Simulation summary

MgZr4N5 (space group I4/m) by r²SCAN → relative width of the superconducting gap distribution on the Fermi surface (r2SCAN functional) 68 %, coherence length ξ of the defect-free superconductor calculated with the r2SCAN functional 300 nm, λL (clean limit, r2SCAN) 41 nm, twice the first moment of the Eliashberg function α²F(ω) in r2SCAN 907 meV², α²F-weighted log-average phonon energy from r2SCAN 33.7 meV
Sr2TeS (space group P4/mmm, no. 123) by r2SCAN+rVV10 → conduction-band effective mass 0.37 m_e